crystal	symmetry	functional	result
ordered KAl0.5Ga0.5S2	C2, no. 5	PET-OMAD-S (machine-learned potential)	volume of the conventional unit cell 418.3 Å³; number of atoms in the cell 16; volume per atom 26.14 Å³
BaHgBO3	C2/m, no. 12	r2SCAN+rVV10	volume of the conventional unit cell (Z = 4) 422.2 Å³
La3In5O12	Ia-3d, no. 230	r2SCAN	volume of the conventional unit cell 2389 Å³; number of atoms in the cell 160; volume per atom 14.93 Å³
Al2TiI6Br2	C2/m, no. 12	r2SCAN+U+rVV10	volume of the conventional unit cell 831.6 Å³; number of atoms in the cell 22
Cu3AuAg	C2/c, no. 15	BEEF-vdW	volume of the conventional unit cell (20 atoms) 299.1 Å³; volume per atom 14.96 Å³
Mn2GaSi	P-31m, no. 162	r2SCAN	volume of the conventional unit cell 668.2 Å³; number of atoms in the cell 48
strontium zinc oxide (SrZnO2)	Pnma, no. 62	r2SCAN	volume of the conventional unit cell (Z = 4) 220.0 Å³
RbLiMn3O6	C2	SevenNet-0+D3(BJ) (machine-learned potential)	volume of the conventional unit cell (22 atoms) 280.2 Å³
NiAs-type PtSn	P63/mmc	rev-vdW-DF2	volume of the conventional unit cell 82.16 Å³; number of formula units Z 2
CaSn3Te4	R3m	r2SCAN+rVV10	volume of the conventional unit cell (hexagonal axes, 24 atoms) 768.7 Å³; volume per atom 32.03 Å³
NaScHgCd	P4mm, no. 99	PBEsol	volume of the conventional unit cell (Z = 1) 90.09 Å³
SnPb4Se4Te	R3m, no. 160	rVV10	volume of the conventional unit cell (hexagonal axes) 931.7 Å³; number of atoms in the cell 30